{"compound": "Au5K7Sb4O16", "space_group": "P2, monoclinic", "system": "on the lattice of K7Ag5Sb4O16", "method": "HSE06", "remark": "doubtful", "hole mass (harmonic mean over directions) [m_e]": 2.098}
{"compound": "Re/InP (001) metal-semiconductor junction", "method": "r²SCAN with HSE06 band edges", "remark": "this method failed a lab check: a barrier's change between two contacts on one III–V crystal; this method failed a lab check: a barrier's change between two nitrides or other such compounds on Si or Ge", "electron barrier [eV]": 0.33, "hole barrier [eV]": 1.00}
{"compound": "La3Pt2Ag2Ge4", "space_group": "Immm", "method": "r²SCAN", "plasma frequency [eV]": 3.63, "rms Fermi velocity [×10⁵ m/s]": 4.39, "resistivity times mean free path [×10⁻¹⁶ Ω m²]": 17.8, "lowest plasma frequency [eV]": 2.99, "highest plasma frequency [eV]": 3.95, "resistivity times mean free path along best axis [×10⁻¹⁶ Ω m²]": 15.9}
{"compound": "SrSeBr", "space_group": "Cmce", "method": "r²SCAN+rVV10", "plasma frequency [eV]": 3.79, "rms Fermi velocity [×10⁵ m/s]": 10.3, "resistivity times mean free path [×10⁻¹⁶ Ω m²]": 42.6, "lowest plasma frequency [eV]": 0.04, "highest plasma frequency [eV]": 6.36, "resistivity times mean free path along best axis [×10⁻¹⁶ Ω m²]": 17.2}
{"compound": "Pd2AsO4", "space_group": "P-1, triclinic", "method": "r²SCAN", "magnetisation [T]": 0.050, "spin polarisation at Fermi level [%]": 75}
{"compound": "Bi3Te2Se2", "space_group": "R-3m, rhombohedral", "method": "r²SCAN+rVV10", "density [g/cm³]": 7.77, "energy above competing phases [meV/atom]": 64, "cohesive energy [eV/atom]": 2.84, "states at Fermi level [per eV per atom]": 0.38}
{"compound": "chalcopyrite CdSnAs2", "space_group": "I-42d", "method": "r²SCAN + spin-orbit coupling", "remark": "The undoped crystal's own electrons and holes change the coefficient by 10 μV/K or more up to 10¹⁹ per cm³ at 300 K, up to 10¹⁹ at 600 K and up to 10²⁰ at 900 K, and the second set's often at heavier doping and lower temperature too. Those values, of which some even have their sign reversed, hang on the gap, and on giving electrons and holes the same relaxation time. r2SCAN usually makes a gap too narrow. HSE06 gives these bands a gap of 0.25 eV", "undoped conductivity over relaxation time (a, 300 K) [×10¹⁸ per Ω m s]": 0.28, "undoped conductivity over relaxation time (a, 600 K) [×10¹⁸ per Ω m s]": 0.94, "undoped conductivity over relaxation time (a, 900 K) [×10¹⁸ per Ω m s]": 1.9, "undoped conductivity over relaxation time (c, 300 K) [×10¹⁸ per Ω m s]": 0.45, "undoped conductivity over relaxation time (c, 600 K) [×10¹⁸ per Ω m s]": 1.2, "undoped conductivity over relaxation time (c, 900 K) [×10¹⁸ per Ω m s]": 2.3}
{"compound": "Al2GaAg2", "space_group": "P-3m1, trigonal", "method": "r²SCAN", "states at the Fermi level per eV per atom of its element (Ag 4d)": 0.060, "states at the Fermi level per eV per atom of its element (Ga 4s)": 0.13, "states at the Fermi level per eV per atom of its element (Ga 4p)": 0.32, "states at the Fermi level per eV per atom of its element (Al 3p)": 0.23}
{"compound": "CrTl5Se4", "space_group": "C2/m, monoclinic", "method": "r²SCAN+rVV10", "magnetic moment [μB/atom]": 0.00}
{"compound": "ZnPd2Sc2", "space_group": "Immm, orthorhombic", "method": "r²SCAN", "interband ε2 (3 eV)": 10, "interband ε2 (5 eV)": 9.5}
{"compound": "C16H22N4NiO10S2", "space_group": "P-1, triclinic", "method": "r²SCAN+rVV10", "energy above hull [meV/atom]": 183, "cohesive energy [eV/atom]": 4.72, "density [g/cm³]": 1.76}
{"compound": "Mg5ZnO6", "space_group": "C2/m", "method": "r²SCAN", "energy above hull [meV/atom]": 15, "cohesive energy [eV/atom]": 4.99, "density [g/cm³]": 4.18}
{"compound": "B4AsP3", "space_group": "Cm, monoclinic", "method": "r²SCAN+D3(BJ)", "remark": "doubtful: it includes the strain energy of another functional's geometry", "formation energy [eV/atom]": -0.39}
{"compound": "GaMnRh2", "space_group": "P4/mmm, tetragonal", "method": "r²SCAN", "calculated band gap [eV]": 0.00}
{"compound": "Al4LuLa", "space_group": "R-3m, rhombohedral", "method": "r²SCAN+rVV10", "volume [Å³/atom]": 20.5}
{"compound": "Cu3O5B", "space_group": "P21/c, monoclinic", "method": "r²SCAN", "mean Bader basin volume (Cu) [Å³]": 9.2, "mean Bader basin volume (B) [Å³]": 1.6, "mean Bader basin volume (O) [Å³]": 12.1}
{"compound": "AgCu2F8", "space_group": "I222", "method": "r²SCAN shifted to the HSE06 gap", "refractive index at long wavelengths": 2.06, "electronic permittivity": 4.25, "refractive index at 589 nm": 2.54, "birefringence at long wavelengths": 0.398, "birefringence at 589 nm": 0.941, "onset of direct absorption at 1 per μm [eV]": 2.21}
{"compound": "ordered MnBr0.5Cl1.5", "space_group": "C2/m, monoclinic", "method": "r²SCAN+U+rVV10", "Curie Weiss temperature [K]": 10}
{"compound": "Ga3IrSr", "space_group": "I4mm, tetragonal", "method": "r²SCAN", "volume [Å³/atom]": 20.4}
{"compound": "2H delafossite GaCuO2", "method": "HSE06", "calculated band gap [eV]": 2.45, "experimental value": "GaCuO2 (phase not stated): optical gap 3.6 eV (direct absorption edge, at F and L points)"}
{"compound": "C32H22Cd2N6O14", "space_group": "P-1, triclinic", "method": "r²SCAN+rVV10 shifted to the HSE06 gap", "refractive index at long wavelengths": 1.74, "electronic permittivity": 3.03, "refractive index at 589 nm": 1.78, "birefringence at long wavelengths": 0.257, "birefringence at 589 nm": 0.289, "Abbe number": 23}
{"compound": "Pd2Bi", "space_group": "P-62m", "system": "Ag substituting for Pd (13-fold site), 1 in 18", "method": "HSE06", "substitution energy [eV]": 0.82}
{"compound": "Hg2Mg2OF6", "space_group": "Fd-3m, cubic", "method": "r²SCAN", "mean Bader basin volume (Mg) [Å³]": 4.3, "mean Bader basin volume (Hg) [Å³]": 18.1, "mean Bader basin volume (O) [Å³]": 12.9, "mean Bader basin volume (F) [Å³]": 13.2}
{"compound": "Zn3Mg2Ba3", "space_group": "Cmcm, orthorhombic", "method": "r²SCAN", "plasma frequency [eV]": 2.86, "rms Fermi velocity [×10⁵ m/s]": 4.10, "resistivity times mean free path [×10⁻¹⁶ Ω m²]": 26.1, "lowest plasma frequency [eV]": 2.07, "highest plasma frequency [eV]": 3.76, "resistivity times mean free path along best axis [×10⁻¹⁶ Ω m²]": 15.4}
{"compound": "K2CuC2O6", "space_group": "Fdd2", "method": "r²SCAN", "remark": "doubtful", "electron effective mass [m_e]": 8.07}
{"compound": "BaLaCuCmO5", "space_group": "Cmmm, orthorhombic", "method": "r²SCAN", "electron effective mass [m_e]": 7.70}
{"compound": "GaAs (111)B deposited on CaZn2As2 (0001)", "method": "r²SCAN+rVV10", "work of separation [J/m²]": 1.05, "shortest distance across [Å]": 2.40, "interface dipole [eV]": 0.37}
{"compound": "Ga2FeF9", "space_group": "P-3m1, trigonal", "method": "HSE06", "calculated least direct gap [eV]": 5.38, "calculated band gap with spin-orbit coupling [eV]": 5.36}
{"compound": "ordered Na0.5Li0.5MgBN2", "space_group": "C222, orthorhombic", "method": "HSE06", "remark": "doubtful: it includes the strain energy of another functional's geometry", "energy of mixing from LiMgBN2 and NaMgBN2 in the I-4m2 structure [meV/atom]": -2.604}
{"compound": "TaTi3Te8", "space_group": "R-3m, rhombohedral", "method": "r²SCAN+rVV10", "mean Bader charge (Ti) [e]": 1.47, "mean Bader charge (Ta) [e]": 1.39, "mean Bader charge (Te) [e]": -0.72}
{"compound": "MnGe2Te4", "space_group": "R-3m, rhombohedral", "system": "at 300 K", "method": "r²SCAN+rVV10", "median free path (heat carriers) [nm]": 19, "median speed (heat carriers) [km/s]": 1.4, "median lifetime (heat carriers) [ps]": 13}
{"compound": "LaHfSe3", "space_group": "C2/m", "method": "r²SCAN+rVV10", "nearest neighbours (Hf–Se) [Å]": 2.68, "nearest neighbours (La–Se) [Å]": 3.00}